Sr2NpMoO6 (space group #14) / r²SCAN+U / strontium electric field gradient (V_zz) -4.82 ×10²¹ V/m² / asymmetry parameter η of the Sr EFG tensor 0.28 / magnitude of the Sr quadrupole coupling constant 35.5 MHz / position of the highest-frequency peak in the strontium NQR spectrum 5.88 MHz / molybdenum electric field gradient (V_zz) -0.51 ×10²¹ V/m² / asymmetry parameter η of the Mo EFG tensor 0.83
BaMn3O6 (space group #12) / r²SCAN+U / barium electric field gradient (V_zz) -8.18 ×10²¹ V/m² / asymmetry parameter η of the Ba EFG tensor 0.41 / magnitude of the Ba quadrupole coupling constant 46.7 MHz / position of the highest-frequency peak in the barium NQR spectrum 24.0 MHz
Ba2Sn6Bi (space group #164) / r²SCAN / bismuth electric field gradient (V_zz) 5.34 ×10²¹ V/m² / asymmetry parameter η of the Bi EFG tensor 0.00 / magnitude of the Bi quadrupole coupling constant 54.5 MHz / position of the highest-frequency peak in the bismuth NQR spectrum 9.08 MHz
La4MgAl2 (space group #166) / r²SCAN / magnesium electric field gradient (V_zz) -0.18 ×10²¹ V/m² / asymmetry parameter η of the Mg EFG tensor 0.00 / magnitude of the Mg quadrupole coupling constant 0.888 MHz / position of the highest-frequency peak in the magnesium NQR spectrum 0.266 MHz / aluminum electric field gradient (V_zz) -0.27 ×10²¹ V/m² / asymmetry parameter η of the Al EFG tensor 0.00
FrCe2CuSe4 (space group #63) / r²SCAN+rVV10 / francium electric field gradient (V_zz) -10.7 ×10²¹ V/m² / asymmetry parameter η of the Fr EFG tensor 0.83 / copper electric field gradient (V_zz) -2.40 ×10²¹ V/m² / asymmetry parameter η of the Cu EFG tensor 0.41 / magnitude of the Cu quadrupole coupling constant 12.8 MHz / position of the highest-frequency peak in the copper NQR spectrum 6.57 MHz
Sr2LaZn3 (space group #65) / r²SCAN / lanthanum electric field gradient (V_zz) 3.79 ×10²¹ V/m² / asymmetry parameter η of the La EFG tensor 0.01 / magnitude of the La quadrupole coupling constant 18.9 MHz / position of the highest-frequency peak in the lanthanum NQR spectrum 4.05 MHz
Y2MgRh2 (space group #71) / r²SCAN / rhodium electric field gradient (V_zz) -11.5 ×10²¹ V/m² / asymmetry parameter η of the Rh EFG tensor 0.48
ErMo6S8 (space group R-3) / r²SCAN / molybdenum electric field gradient (V_zz) 3.79 ×10²¹ V/m² / asymmetry parameter η of the Mo EFG tensor 0.71 / magnitude of the Mo quadrupole coupling constant 2.02 MHz / position of the highest-frequency peak in the molybdenum NQR spectrum 0.559 MHz